Calculated properties

formula & space group & functional & energy above hull [meV/atom] & cohesive energy [eV/atom] & states at Fermi level [per eV per atom] & unenhanced Sommerfeld coefficient [mJ/(mol K²)] & density [g/cm³] \\
\hline
LaPdAlGe2 & I-4m2 & DFT-r2SCAN & 88 & 4.62 & 0.61 & 7.20 & 7.08 \\
Y2CoAl4Si2 & I4/mmm & DFT-r2SCAN & 0.0 & 4.71 & 0.22 & 4.68 & 4.13 \\